Compound  Symmetry  Theory  Energy above hull [meV/atom]  Cohesive energy [eV/atom]  States at Fermi level [per eV per atom]  Unenhanced Sommerfeld coefficient [mJ/(mol K²)]  Density [g/cm³]  Formation energy with spin-orbit coupling [eV/atom]
Sc2TaRh9 intermetallic  P4/mmm, no. 123  r2SCAN  12  6.06  0.84  23.8  11.28  -0.642